With r²SCAN+U, we obtain for Bi5Fe2O12 (space group C2/m) a linear pressure coefficient of E_g of 13.3 meV/GPa, a calculated derivative of the band gap with respect to ln V of -1.77 eV, a calculated derivative of the smallest direct gap with respect to ln V of -1.84 eV, a log-log slope of magnetic moment versus volume of 0.07 and a bulk modulus B of 133 GPa.